Calculated properties

With r²SCAN, we obtain for Ag2PSe4 (No. 63) an unscreened plasma frequency of 2.57 eV, a √⟨v_F²⟩ of 3.22 ×10⁵ m/s, a product of resistivity and mean free path of 27.3 ×10⁻¹⁶ Ω m², a minimum plasma frequency of 1.17 eV, an ωp,max of 3.39 eV and a ρλ product along the best axis of 17.1 ×10⁻¹⁶ Ω m².

Calculations on Pd9AuAl2 (No. 123) with r²SCAN yield an unscreened plasma frequency of 3.91 eV, a √⟨v_F²⟩ of 3.37 ×10⁵ m/s, a product of resistivity and mean free path of 13.1 ×10⁻¹⁶ Ω m², a minimum plasma frequency of 3.59 eV, an ωp,max of 4.06 eV and a ρλ product along the best axis of 12.6 ×10⁻¹⁶ Ω m².

Calculations on CeYGa3 (No. 63) with r²SCAN yield an unscreened plasma frequency of 2.29 eV, a √⟨v_F²⟩ of 2.94 ×10⁵ m/s, a product of resistivity and mean free path of 30.7 ×10⁻¹⁶ Ω m², a minimum plasma frequency of 1.55 eV, an ωp,max of 3.06 eV and a ρλ product along the best axis of 18.3 ×10⁻¹⁶ Ω m².

With r²SCAN, we obtain for Mn3Pd5Sn2 (R-3m) an unscreened plasma frequency of 5.22 eV, a √⟨v_F²⟩ of 6.53 ×10⁵ m/s, a product of resistivity and mean free path of 12.5 ×10⁻¹⁶ Ω m², a minimum plasma frequency of 4.45 eV, an ωp,max of 5.57 eV and a ρλ product along the best axis of 11.0 ×10⁻¹⁶ Ω m².

Calculations on YNi2Tl (Pmma) with r²SCAN yield an unscreened plasma frequency of 3.92 eV, a √⟨v_F²⟩ of 3.85 ×10⁵ m/s, a product of resistivity and mean free path of 13.9 ×10⁻¹⁶ Ω m², a minimum plasma frequency of 3.70 eV, an ωp,max of 4.06 eV and a ρλ product along the best axis of 12.0 ×10⁻¹⁶ Ω m².

Calculations on NiPtCuGa (No. 216) with r²SCAN yield an unscreened plasma frequency of 6.35 eV, a √⟨v_F²⟩ of 6.09 ×10⁵ m/s, a product of resistivity and mean free path of 8.38 ×10⁻¹⁶ Ω m² and a degree of spin polarization of the current of 16 %.

Calculations on Pd6Cu2Si (No. 136) with r²SCAN yield an unscreened plasma frequency of 4.26 eV, a √⟨v_F²⟩ of 5.82 ×10⁵ m/s, a product of resistivity and mean free path of 16.7 ×10⁻¹⁶ Ω m², a minimum plasma frequency of 3.53 eV, an ωp,max of 4.58 eV and a ρλ product along the best axis of 15.1 ×10⁻¹⁶ Ω m².

With r²SCAN, we obtain for Mg3Ru (Pmmn) an unscreened plasma frequency of 2.85 eV, a √⟨v_F²⟩ of 3.88 ×10⁵ m/s, a product of resistivity and mean free path of 25.7 ×10⁻¹⁶ Ω m², a minimum plasma frequency of 2.56 eV, an ωp,max of 3.06 eV and a ρλ product along the best axis of 22.6 ×10⁻¹⁶ Ω m².

With r²SCAN, we obtain for Ca5Ga2Bi (I4/mcm) an unscreened plasma frequency of 1.67 eV, a √⟨v_F²⟩ of 2.82 ×10⁵ m/s, a product of resistivity and mean free path of 54.1 ×10⁻¹⁶ Ω m², a minimum plasma frequency of 1.50 eV, an ωp,max of 1.75 eV and a ρλ product along the best axis of 50.3 ×10⁻¹⁶ Ω m².

Calculations on V2RuN (No. 194) with r²SCAN yield an unscreened plasma frequency of 4.58 eV, a √⟨v_F²⟩ of 3.97 ×10⁵ m/s, a product of resistivity and mean free path of 9.79 ×10⁻¹⁶ Ω m², a minimum plasma frequency of 4.30 eV, an ωp,max of 4.71 eV and a ρλ product along the best axis of 9.38 ×10⁻¹⁶ Ω m².

With r²SCAN, we obtain for Ba2ZnGa (No. 11) an unscreened plasma frequency of 2.47 eV, a √⟨v_F²⟩ of 3.35 ×10⁵ m/s, a product of resistivity and mean free path of 28.9 ×10⁻¹⁶ Ω m², a minimum plasma frequency of 1.64 eV, an ωp,max of 3.46 eV and a ρλ product along the best axis of 15.7 ×10⁻¹⁶ Ω m².

With r²SCAN, we obtain for Sc2RuZn2 (No. 139) an unscreened plasma frequency of 4.59 eV, a √⟨v_F²⟩ of 6.95 ×10⁵ m/s, a product of resistivity and mean free path of 17.8 ×10⁻¹⁶ Ω m², a minimum plasma frequency of 3.88 eV, an ωp,max of 5.74 eV and a ρλ product along the best axis of 10.8 ×10⁻¹⁶ Ω m².

Calculations on Mg2TiIn4 (I4/mmm) with r²SCAN yield an unscreened plasma frequency of 4.76 eV, a √⟨v_F²⟩ of 8.39 ×10⁵ m/s and a product of resistivity and mean free path of 18.7 ×10⁻¹⁶ Ω m².

With r²SCAN, we obtain for V2RuRh9 (No. 123) an unscreened plasma frequency of 4.42 eV, a √⟨v_F²⟩ of 3.54 ×10⁵ m/s, a product of resistivity and mean free path of 10.3 ×10⁻¹⁶ Ω m², a minimum plasma frequency of 3.40 eV, an ωp,max of 4.85 eV and a ρλ product along the best axis of 8.77 ×10⁻¹⁶ Ω m².

Calculations on LaSc2Ag2In2 (No. 166) with r²SCAN yield an unscreened plasma frequency of 1.90 eV, a √⟨v_F²⟩ of 2.29 ×10⁵ m/s, a product of resistivity and mean free path of 34.2 ×10⁻¹⁶ Ω m², a minimum plasma frequency of 1.81 eV, an ωp,max of 1.94 eV and a ρλ product along the best axis of 31.5 ×10⁻¹⁶ Ω m².

Calculations on HoSe2 (No. 129) with r²SCAN yield an unscreened plasma frequency of 5.51 eV, a √⟨v_F²⟩ of 14.1 ×10⁵ m/s, a product of resistivity and mean free path of 23.0 ×10⁻¹⁶ Ω m², a minimum plasma frequency of 0.26 eV, an ωp,max of 6.75 eV and a ρλ product along the best axis of 15.3 ×10⁻¹⁶ Ω m².